[r²SCAN+rVV10] AgAl(SO4)2 [No. 12]: magnetic moment per formula unit = 0.00 μB
[DFT-r2SCAN] calcium hydrogen phosphate (CaHPO4) [No. 36]: net magnetic moment per f.u. = 0.00 μB
[DFT-r2SCAN] Mn2BeSi3 [No. 99]: net magnetic moment per f.u. = 0.00 μB
[DFT-r2SCAN] WTi2ReS8 [P-6m2] (remark: another spin order may be lower): magnetic moment = 0.83 μB per formula unit